rhombohedral chromium tin oxide (CrSnO₂) (space group #166) was studied in r2SCAN+U, where its principal component of the electric field gradient at the oxygen site equals 1.15 ×10²¹ V/m², its EFG asymmetry parameter η at the O site equals 0.00, its abs(CQ) for O equals 0.714 MHz and its highest pure quadrupole resonance frequency of oxygen equals 0.214 MHz.
Within r2SCAN+rVV10, Cs2MgHf2Te6 (space group C2/m) is found to have a principal component of the electric field gradient at the cesium site of -10.2 ×10²¹ V/m², an EFG asymmetry parameter η at the Cs site of 0.07, an abs(CQ) for Cs of 0.842 MHz, a highest pure quadrupole resonance frequency of cesium of 0.180 MHz, a principal component of the electric field gradient at the magnesium site of -0.33 ×10²¹ V/m² and an EFG asymmetry parameter η at the Mg site of 0.60.
Within r2SCAN, monoclinic lithium strontium phosphide (Li₃SrP₂) (space group #12) is found to have a principal component of the electric field gradient at the strontium site of 1.92 ×10²¹ V/m², an EFG asymmetry parameter η at the Sr site of 0.52, an abs(CQ) for Sr of 14.2 MHz and a highest pure quadrupole resonance frequency of strontium of 2.31 MHz.
orthorhombic Ti-Pd-Pt compound Ti₂PdPt₃ (space group #65) was studied in r2SCAN, where its principal component of the electric field gradient at the titanium site equals 0.75 ×10²¹ V/m², its EFG asymmetry parameter η at the Ti site equals 0.51, its abs(CQ) for Ti equals 4.49 MHz, its highest pure quadrupole resonance frequency of titanium equals 0.936 MHz, its principal component of the electric field gradient at the palladium site equals -4.46 ×10²¹ V/m² and its EFG asymmetry parameter η at the Pd site equals 0.45.
Within r2SCAN, tetragonal Zr-Ti-Pd-Cu compound ZrTiPdCu (space group #99) is found to have a principal component of the electric field gradient at the zirconium site of 1.90 ×10²¹ V/m², an EFG asymmetry parameter η at the Zr site of 0.00, an abs(CQ) for Zr of 8.09 MHz, a highest pure quadrupole resonance frequency of zirconium of 2.43 MHz, a principal component of the electric field gradient at the titanium site of 1.49 ×10²¹ V/m² and an EFG asymmetry parameter η at the Ti site of 0.00.
CsK2OsO4 (space group I-4m2) was studied in r2SCAN, where its principal component of the electric field gradient at the cesium site equals 5.81 ×10²¹ V/m², its EFG asymmetry parameter η at the Cs site equals 0.23, its abs(CQ) for Cs equals 0.482 MHz, its highest pure quadrupole resonance frequency of cesium equals 0.103 MHz, its principal component of the electric field gradient at the oxygen site equals 10.0 ×10²¹ V/m² and its EFG asymmetry parameter η at the O site equals 0.21.
Within r2SCAN, Ba2CuTaS5 (space group Cmc21) is found to have a principal component of the electric field gradient at the copper site of -4.15 ×10²¹ V/m², an EFG asymmetry parameter η at the Cu site of 0.61, an abs(CQ) for Cu of 22.1 MHz, a highest pure quadrupole resonance frequency of copper of 11.7 MHz, a principal component of the electric field gradient at the tantalum site of -37.9 ×10²¹ V/m² and an EFG asymmetry parameter η at the Ta site of 0.13.
Within r2SCAN, orthorhombic lanthanum palladium germanide (La₂Pd₂Ge) (space group #71) is found to have a principal component of the electric field gradient at the lanthanum site of 7.01 ×10²¹ V/m², an EFG asymmetry parameter η at the La site of 0.87, an abs(CQ) for La of 34.9 MHz, a highest pure quadrupole resonance frequency of lanthanum of 6.87 MHz, a principal component of the electric field gradient at the palladium site of 20.9 ×10²¹ V/m² and an EFG asymmetry parameter η at the Pd site of 0.06.